r²SCAN + SOC predicts that trigonal H2IRb3 in P-3m1 has a valence spin splitting of 0.00 meV, a valence spin splitting coefficient α of 0.00 eV Å, a conduction spin splitting of 0.00 meV and a conduction spin splitting coefficient α of 0.00 eV Å.
r²SCAN+rVV10 with HSE06 band edges predicts that Mg incorporated on the La sublattice (Mg(La)) in monoclinic Br2LaS2Sb in P21/c (site 4e at 0.38 0.62 0.26, in the growth that favours it most) (remark: further charges may be stable) has a formation energy with Fermi level in mid gap of 1.02 eV.
r²SCAN+U predicts that the (001) surface of triclinic CoDy2O14S2Te2 in P-1 (Dy termination above O, from the bulk band edges) (remark: 4f levels left out) has a surface electron affinity of 3.33 eV.
r²SCAN+U+rVV10 gives orthorhombic HLiO10P3V in Pca21 an energy of formation of -2.33 eV/atom.
r2SCAN gives hexagonal AlMgZn in P-62m a reflectance (450 nm) of 79 %, a reflectance (550 nm) of 68 %, a reflectance (633 nm) of 77 % and a reflectance (650 nm) of 78 %.
r²SCAN+rVV10 predicts that NiSi (001) (Pnma) on a ZrO2 (001) (P42/nmc) substrate has a shortest distance across of 1.68 Å and an interface dipole of -0.28 eV.
r²SCAN+rVV10 predicts that tetragonal AgCuGaInTe4 in I-4 has a bulk over shear modulus of 2.59, a longitudinal sound speed of 3.58 km/s, a transverse sound speed of 1.81 km/s, a mean sound speed of 2.03 km/s, a Debye temperature of 194 K and a minimum lattice thermal conductivity of 0.41 W/(m K).
r2SCAN gives rhombohedral HfMgRh4Sc2 in R-3m an elastic constant (C11) of 248 GPa, an elastic constant (C12) of 108 GPa, an elastic constant (C13) of 110 GPa, an elastic constant (C33) of 248 GPa, an elastic constant (C44) of 70.7 GPa and an elastic constant (C14) of 4.1 GPa.
r²SCAN with HSE06 band edges gives a vanadium self-interstitial in wakefieldite (O4VY) (remark: further charges may be stable) a zero phonon line (electron capture at charge +3) of 2.39 eV, a relaxation energy (electron capture at charge +3) of 0.63 eV, a mean phonon energy (electron capture at charge +3) of 70 meV, a lower bound on the Huang Rhys factor (electron capture at charge +3) of 9.0 and an emission peak if radiative (electron capture at charge +3) of 1.77 eV.
r²SCAN + SOC gives orthorhombic CaO10P2V2 in Fdd2 a spin magnetisation of 0.14 T.
r2SCAN gives rhombohedral Ag5Mg in R32 a resistivity times mean free path along worst axis of 10.5 ×10⁻¹⁶ Ω m².
r²SCAN+rVV10 gives Fr2AuAs in Cmcm a hole mass (along a) of 0.50 m_e, a hole mass (along c) of 1.0 m_e and a hole mass (along b) of 2.3 m_e.
r²SCAN+rVV10 gives rhombohedral CdIn4MgSe8 in R3m an energy of formation of -0.80 eV/atom.
PET-OMat-S (machine-learned potential) predicts that rhombohedral Al3PdTi2 in R-3m (remark: without LO-TO splitting) has a top optical phonon of 506 cm-1.
r2SCAN gives hexagonal GaN2Zr3 in P63/mmc a shear modulus of 114 GPa and a Young's modulus of 283 GPa.
PBEsol predicts that tetragonal Ge2Ta in I4/mmm has a bulk modulus of 164 GPa.
PBEsol predicts that tetragonal Ag4BrCl2I in I-4 has a calculated band gap of 1.02 eV.
r2SCAN gives orthorhombic CdKS4SnTl in I222 a shear modulus (Hill average) of 14.51 GPa, a Young's modulus (Hill average) of 37.27 GPa, a Poisson's ratio (Hill average) of 0.284, a longitudinal speed of sound in a polycrystal of 3.158 km/s and a transverse speed of sound in a polycrystal of 1.733 km/s.
r2SCAN predicts that Be3Co on amorphous ZrO2 (remark: a learned potential made the glass) has a work function of the parted electrode of 3.971 eV and a unrelaxed work of separation of 3.176 J/m².
r2SCAN gives hexagonal FeHf5Sb3 in P-62m an energy of formation of -0.48 eV/atom.
r2SCAN gives Sr3Zn2P4 in C2/m (at 300 K) a lattice thermal conductivity (a) of 3.1 W/(m K), a lattice thermal conductivity (b) of 4.0 W/(m K) and a lattice thermal conductivity (c) of 2.8 W/(m K).
r2SCAN gives SrAlON in Pca21 (at 600 K) a frequency below which heat is carried (50%) of 68 cm-1 and a frequency below which heat is carried (90%) of 498 cm-1.
r²SCAN+rVV10 predicts that the (110) surface of tetragonal PtRu in P4/mmm (7.6 Å film) has a density of states within about 0.2 eV of the Fermi level of 1.483 states/eV per atom.
PBEsol gives monoclinic AuGeInS2Se2 in C2 (remark: doubtful) a hole mass (harmonic mean over directions) of 0.196 m_e.
vdW-DF3-opt2 predicts that tetragonal O3W in P4/nmm (+6.75% shear strain between [100] and [001]) (remark: doubtful) has a hole mass (harmonic mean over directions) of 1.671 m_e.
r²SCAN+rVV10 gives GeAsSe in C2/m (at 300 K) a lattice thermal conductivity within one 100 nm grain (a) of 0.97 W/(m K), a lattice thermal conductivity within one 100 nm grain (b) of 12 W/(m K) and a lattice thermal conductivity within one 100 nm grain (c) of 3.3 W/(m K).
r²SCAN+rVV10 gives Sn (101) (I41/amd) on a Rb2PtCl6 (111) (Fm-3m) substrate (remark: this method failed a lab check: work of separation) a work of separation of 0.33 J/m².
r²SCAN+U+rVV10 predicts that monoclinic Br2Fe10H2O15 in C2 has a density of 4.09 g/cm³ and an energy above competing phases of 58 meV/atom.
r²SCAN+rVV10 gives triclinic C11H9Br3Cu2N2O2 in P-1 an electrons per atom (filled shells, N 2p) of 3.6, a band centre from the valence band top (filled shells, N 2p) of -5.33 eV, an electrons per atom (filled shells, H 1s) of 0.7, a band centre from the valence band top (filled shells, H 1s) of -6.25 eV, an electrons per atom (filled shells, Cu 3d) of 9.3 and a band centre from the valence band top (filled shells, Cu 3d) of -2.29 eV.
HSE06 gives tetragonal AsLaOPt in P4/nmm a calculated band gap with spin-orbit coupling of 0.00 eV.
r2SCAN gives Ba3IrN3 in P63/m a bulk modulus of 57 GPa.
r2SCAN gives tetragonal LaSi2Zn in I41/amd an electrons per atom (filled shells, Si 3p) of 3.0 and a band centre from the Fermi level (filled shells, Si 3p) of -3.74 eV.